First-principles data

r²SCAN with HSE06 band edges predicts that Eu on Cu's site in Cu2TiTe3 [C2/m] (site 4i at 0.29 0 0.57) (remark: further charges may be stable) has an unpaired-electron count n_unp at a net charge of +1 of 7 and an unpaired-electron count n_unp at a net charge of 0 of 8.

OFR2 gives LuZnGe [P63/mmc] (remark: doubtful: it relaxed to a cell whose proportions differ from the given one's by over 8%) a calculated band gap of 0.0 eV.